Simulation summary

* FeVO4-II: r²SCAN+U V_zz at the Fe nucleus -3.04 ×10²¹ V/m², asymmetry parameter of the electric field gradient at Fe 0.98, V_zz at the V nucleus 1.11 ×10²¹ V/m², asymmetry parameter of the electric field gradient at V 0.41, magnitude of e²qQ/h at the V site 1.40 MHz, highest zero-field quadrupole resonance frequency of the V nuclei 0.295 MHz
* Na2Co(PO4)F [No. 60]: r²SCAN+U V_zz at the Co nucleus 9.07 ×10²¹ V/m², asymmetry parameter of the electric field gradient at Co 0.26, magnitude of e²qQ/h at the Co site 92.2 MHz, highest zero-field quadrupole resonance frequency of the Co nuclei 19.6 MHz, V_zz at the P nucleus -1.96 ×10²¹ V/m², asymmetry parameter of the electric field gradient at P 0.39
* CuAgZn2 [P4/mmm]: r²SCAN V_zz at the Zn nucleus 0.22 ×10²¹ V/m², asymmetry parameter of the electric field gradient at Zn 0.00, magnitude of e²qQ/h at the Zn site 0.659 MHz, highest zero-field quadrupole resonance frequency of the Zn nuclei 0.198 MHz
* HfTa2Sb [Cmcm]: r²SCAN V_zz at the Hf nucleus -15.7 ×10²¹ V/m², asymmetry parameter of the electric field gradient at Hf 0.64, magnitude of e²qQ/h at the Hf site 1280 MHz, highest zero-field quadrupole resonance frequency of the Hf nuclei 262 MHz, V_zz at the Sb nucleus 2.90 ×10²¹ V/m², asymmetry parameter of the electric field gradient at Sb 0.24
* ZrNi2Zn [No. 194]: r²SCAN V_zz at the Zr nucleus -4.64 ×10²¹ V/m², asymmetry parameter of the electric field gradient at Zr 0.00, magnitude of e²qQ/h at the Zr site 19.8 MHz, highest zero-field quadrupole resonance frequency of the Zr nuclei 5.93 MHz, V_zz at the Ni nucleus -3.61 ×10²¹ V/m², asymmetry parameter of the electric field gradient at Ni 0.00
* Pd8Bi2As [No. 12]: r²SCAN V_zz at the Bi nucleus -11.5 ×10²¹ V/m², asymmetry parameter of the electric field gradient at Bi 0.72, magnitude of e²qQ/h at the Bi site 117 MHz, highest zero-field quadrupole resonance frequency of the Bi nuclei 18.7 MHz, V_zz at the As nucleus 6.92 ×10²¹ V/m², asymmetry parameter of the electric field gradient at As 0.19
* Ti4ZnInN2 [P-6m2]: r²SCAN V_zz at the Zn nucleus -9.60 ×10²¹ V/m², asymmetry parameter of the electric field gradient at Zn 0.00, magnitude of e²qQ/h at the Zn site 28.3 MHz, highest zero-field quadrupole resonance frequency of the Zn nuclei 8.49 MHz, V_zz at the In nucleus -21.8 ×10²¹ V/m², asymmetry parameter of the electric field gradient at In 0.00
* HfTiRh [P4/mmm]: r²SCAN V_zz at the Hf nucleus 4.67 ×10²¹ V/m², asymmetry parameter of the electric field gradient at Hf 0.00, magnitude of e²qQ/h at the Hf site 380 MHz, highest zero-field quadrupole resonance frequency of the Hf nuclei 81.5 MHz, V_zz at the Ti nucleus 1.35 ×10²¹ V/m², asymmetry parameter of the electric field gradient at Ti 0.00